First-principles data

CoNiSn in P3m1 | DFT-PBEsol (remark: another spin order may be lower) | magnetic moment: 0.55 μB/formula unit
K$_{2}$GaNpCl$_{6}$ in R3 | r²SCAN+U | total spin moment: 4.0 μB per formula unit
PdGa$_{2}$I$_{8}$ in C2/m | rev-vdW-DF2 | total magnetic moment: 0.00 μB/formula unit
Cu$_{2}$SnGeO$_{6}$ in Pmm2 | HISS (remark: not the ground state) | total spin moment per formula unit: 2.0 μB
ZrVTe$_{4}$ in P2/m | r²SCAN+rVV10 | total magnetic moment: 1.49 μB per formula unit
CaCoF5 in C2/m | TASK | total magnetization: 0.00 μB per formula unit
Ba$_{2}$CuOsO$_{6}$ in I4/mmm | DFT-r2SCAN | magnetic moment per formula unit: 2.56 μB
Fe$_{2}$Te$_{3}$ in R$\bar{3}$ | MS-B86bl (remark: another spin order may be lower) | magnetic moment: 2.20 μB/formula unit
LaCrC2 in Amm2 | BLYP (remark: other calculations of this phase find no net moment) | net magnetic moment: 1.31 μB/formula unit
YMg$_{5}$Ge in I4/mmm | DFT-r2SCAN | net magnetic moment: 0.00 μB per formula unit
BaMg$_{2}$Br$_{6}$ in P$\bar{3}$1m | r²SCAN+rVV10 | magnetic moment per formula unit: 0.00 μB
WMoB in Fmmm | DFT-r2SCAN | total magnetic moment: 0.00 μB per formula unit
Pt$_{6}$CoAl$_{2}$ in Fmmm | DFT-r2SCAN (remark: another spin order may be lower) | total spin moment: 2.38 μB per formula unit
BiCrBPTe6 in P1 | r²SCAN+rVV10 (remark: the magnetic order is undecided) | net moment per formula unit: 3.0 μB
Fe2TlTe3 in Cmcm | v2-sregTM (remark: another spin order may be lower) | total magnetization: 4.36 μB per formula unit
MnSiO3 in P21/c | r²SCAN+U | total magnetization: 0.00 μB per formula unit
ZrNi$_{2}$Cu$_{3}$ in Imm2 | DFT-r2SCAN | net magnetic moment: 0.00 μB/formula unit
Ni$_{7}$SnB$_{16}$O$_{32}$ in C2 | r²SCAN+U | net magnetic moment: 2.00 μB per formula unit
Y$_{8}$Si$_{7}$CO$_{28}$ in Cm | r²SCAN0 | total magnetic moment: 0.00 μB/formula unit
NiAg in Cmmm | DFT-PBE | total magnetic moment: 0.39 μB/formula unit
Tl2NbCl6 in I4/mmm | r²SCAN+rVV10 | magnetic moment per formula unit: 0.00 μB
HfNbSi$_{2}$ in Pbam | DFT-r2SCAN | magnetic moment: 0.00 μB/formula unit
AgAu$_{3}$Br$_{4}$ in P222 | vdW-DF-cx | net magnetic moment: 0.00 μB/formula unit
Hf$_{2}$Te in P6$_{3}$/mmc | optB86b-vdW | magnetic moment per formula unit: 0.00 μB
ZrI$_{2}$ in P$\bar{1}$ | r²SCAN+D3 | magnetic moment per formula unit: 0.00 μB
MnPd$_{2}$ in C2/m | r²SCAN+rVV10 (remark: not the ground state) | net magnetic moment: 4.69 μB/formula unit
Y3Rh4Hg in R-3m | DFT-PBEsol | total spin moment: 0.00 μB per formula unit
hexagonal Pd$_{2}$Ge | r²SCAN+D3 | net moment: 0.00 μB/formula unit
Cr3Fe4 in C2/m | DFT-PBEsol (remark: another spin order may be lower) | net magnetic moment: 7.83 μB/formula unit
Ti5Mn4Bi4 in R3m | DFT-PBE (remark: another spin order may be lower) | magnetic moment: 3.78 μB/formula unit
NbBi$_{4}$ in P4/mcc | DFT-PBE | total spin moment per formula unit: 0.00 μB
Mn$_{5}$ZnGa$_{4}$ in P4/mmm | DFT-r2SCAN | total spin moment: 14.72 μB per formula unit